DFT results

crystal & symmetry & system & method & remark & maximum power factor per unit relaxation time (PF/τ) at 300 K [×10¹⁰ W/(m K² s)] & maximum power factor per unit relaxation time (PF/τ) at 600 K [×10¹⁰ W/(m K² s)] & maximum power factor per unit relaxation time (PF/τ) at 900 K [×10¹⁰ W/(m K² s)] \\
\hline
Ba$_{3}$SrMg$_{4}$F$_{16}$ & Cm, monoclinic & holes & r2SCAN+SOC & The holes are so heavy that they may hop rather than move in bands, which the calculation assumes & 4.2 & 5.2 & 5.7 \\